Computed values

| crystal | space group | method | remark | result | experiment |
|---|---|---|---|---|---|
| MnP₂O₇ | #14 | r2SCAN+U | - | convex hull distance ΔE_hull 0.0 meV per atom; ρ_calc 3.31 g cm⁻³ | - |
| C14H10CuN4O6S2 | P-1 | r2SCAN+rVV10 | - | convex hull distance ΔE_hull 263 meV per atom; cohesive energy per atom 5.09 eV atom⁻¹; ρ_calc 1.85 g cm⁻³ | - |
| FrZnCmS₃ | #63 | r2SCAN+rVV10 | - | convex hull distance ΔE_hull 0.0 meV per atom; ρ_calc 6.19 g cm⁻³; total moment μ_tot 0.00 μB per formula unit; formation energy with SOC -1.674 eV atom⁻¹ | - |
| YAgW2O8 | P2/c | r2SCAN meta-GGA | - | convex hull distance ΔE_hull 24 meV per atom; cohesive energy per atom 6.25 eV atom⁻¹; ρ_calc 7.52 g cm⁻³; formation energy with SOC -2.438 eV atom⁻¹ | - |
| B6As | R-3m | r2SCAN meta-GGA | - | convex hull distance ΔE_hull 0.0 meV per atom; cohesive energy per atom 5.93 eV atom⁻¹; ρ_calc 3.59 g cm⁻³ | density = 3.59 g/cm³ (boron carbide type, rhombohedral, 300 K, pycnometric) |
| Ca2Mn2O5 | Pbam | r2SCAN+U | - | convex hull distance ΔE_hull 33 meV per atom; ρ_calc 4.35 g cm⁻³ | - |
| ordered Mg₀.₅Hg₀.₅I | #166 | r2SCAN+rVV10 | - | convex hull distance ΔE_hull 129 meV per atom; cohesive energy per atom 2.15 eV atom⁻¹; ρ_calc 4.96 g cm⁻³; formation energy with SOC -0.751 eV atom⁻¹ | - |
| Cs2BeTiS4 | Fddd | r2SCAN+rVV10 | - | convex hull distance ΔE_hull 7 meV per atom; cohesive energy per atom 4.38 eV atom⁻¹; ρ_calc 3.22 g cm⁻³ | - |
| BiTa₇O₁₉ | #182 | r2SCAN meta-GGA | - | convex hull distance ΔE_hull 9 meV per atom; cohesive energy per atom 7.09 eV atom⁻¹; ρ_calc 8.72 g cm⁻³; formation energy with SOC -2.919 eV atom⁻¹ | - |
| Cs₂PdHg₂H₄ | #139 | r2SCAN meta-GGA | - | convex hull distance ΔE_hull 54 meV per atom; cohesive energy per atom 1.99 eV atom⁻¹; ρ_calc 5.90 g cm⁻³; formation energy with SOC -0.235 eV atom⁻¹ | - |
| wurtz-stannite CCdTS | - | r2SCAN meta-GGA | - | convex hull distance ΔE_hull 9 meV per atom; cohesive energy per atom 3.52 eV atom⁻¹; ρ_calc 4.76 g cm⁻³; formation energy with SOC -0.523 eV atom⁻¹ | Cu2CdSnS4 (tetragonal, I-42m): density = 4.75 g/cm³ (experimental) |
| Cs4PtP2 | R-3m | r2SCAN+rVV10 | - | convex hull distance ΔE_hull 21 meV per atom; cohesive energy per atom 2.84 eV atom⁻¹; ρ_calc 4.56 g cm⁻³; formation energy with SOC -0.502 eV atom⁻¹ | - |
| Na2HPO4 | P21/c | r2SCAN meta-GGA | - | convex hull distance ΔE_hull 0.0 meV per atom; cohesive energy per atom 4.58 eV atom⁻¹; ρ_calc 2.61 g cm⁻³ | Na2HPO4 (nahpolite, P21/m): density = 2.58 g/cm³ |
| Rb₄BaU₃O₁₂ | #229 | r2SCAN meta-GGA | - | convex hull distance ΔE_hull 20 meV per atom; cohesive energy per atom 5.78 eV atom⁻¹; ρ_calc 6.56 g cm⁻³; formation energy with SOC -3.034 eV atom⁻¹ | - |
| Cs4BrClF2 | P2/m | r2SCAN+rVV10 | - | convex hull distance ΔE_hull 54 meV per atom; cohesive energy per atom 3.47 eV atom⁻¹; ρ_calc 4.19 g cm⁻³ | - |
| C13H13BrCuN2O2 | P-1 | r2SCAN+rVV10 | - | convex hull distance ΔE_hull 227 meV per atom; cohesive energy per atom 4.89 eV atom⁻¹; ρ_calc 1.98 g cm⁻³ | - |
| BSCl | Pnma | r2SCAN+rVV10 | - | convex hull distance ΔE_hull 35 meV per atom; cohesive energy per atom 4.32 eV atom⁻¹; ρ_calc 2.50 g cm⁻³ | - |
| CH₇F₅N₆O₂S | #2 | r2SCAN+rVV10 | - | convex hull distance ΔE_hull 402 meV per atom; cohesive energy per atom 3.65 eV atom⁻¹; ρ_calc 2.14 g cm⁻³ | - |
| Li2AgSbBr6 | R3 | r2SCAN+rVV10 | - | convex hull distance ΔE_hull 21 meV per atom; cohesive energy per atom 2.84 eV atom⁻¹; ρ_calc 4.56 g cm⁻³; formation energy with SOC -1.019 eV atom⁻¹ | - |
| La₂Cu₂O₅ | #84 | r2SCAN meta-GGA | - | convex hull distance ΔE_hull 25 meV per atom; cohesive energy per atom 5.70 eV atom⁻¹; ρ_calc 6.59 g cm⁻³ | - |
| RbPbNpO₆ | #74 | r2SCAN meta-GGA | - | convex hull distance ΔE_hull 108 meV per atom; cohesive energy per atom 4.75 eV atom⁻¹; ρ_calc 6.25 g cm⁻³; formation energy with SOC -1.990 eV atom⁻¹ | - |
| BaSrTcO₄ | #107 | r2SCAN meta-GGA | - | convex hull distance ΔE_hull 13 meV per atom; cohesive energy per atom 5.65 eV atom⁻¹; ρ_calc 6.22 g cm⁻³ | - |
| RbNdTe₄ | #125 | r2SCAN+rVV10 | 4f levels left out | convex hull distance ΔE_hull 0.0 meV per atom; ρ_calc 5.65 g cm⁻³; formation energy with SOC -1.134 eV atom⁻¹ | - |
| Rb₂PbNpO₆ | #225 | r2SCAN meta-GGA | - | convex hull distance ΔE_hull 22 meV per atom; cohesive energy per atom 4.73 eV atom⁻¹; ρ_calc 7.63 g cm⁻³; formation energy with SOC -2.163 eV atom⁻¹ | - |